First-principles data

According to PBEsol, KF (Fm-3m) (-1% biaxial strain in the (001) plane) has a mass density of 2.619 g cm⁻³, a mean nearest-neighbour distance of 2.628 Å, a shortest center-to-vertex distance in the K coordination polyhedron of 2.628 Å, a longest K bond length in the first coordination shell of 2.666 Å and a (001) out-of-plane strain of 0.419 %. When unstrained KF (cubic, Fm-3m) is measured, the density is 2.48 g/cm³ (298 K).

At the r2SCAN level, Na2Ba (P6222) shows a mass density of 2.07 g cm⁻³, a decomposition energy (negative if stable) of 82 meV per atom, a cohesive energy of 1.34 eV/atom and an electronic DOS g(EF) of 0.90 per eV per atom.